RbCo(SeO4)2 (P-3); r2SCAN+U (remark: the magnetic order is undecided); magnetic moment per formula unit 4.00 μB
Zr4NiZn (P4/mcc); DFT (r2SCAN); total magnetic moment per formula unit 0.00 Bohr magnetons
Cs2F6MnTl (I4/mmm); DFT (r2SCAN) (remark: the magnetic order is undecided); net magnetic moment 4.0 μB per formula unit
B3Cr2 (Cmcm); DFT (r2SCAN); total spin moment 0.00 μB/formula unit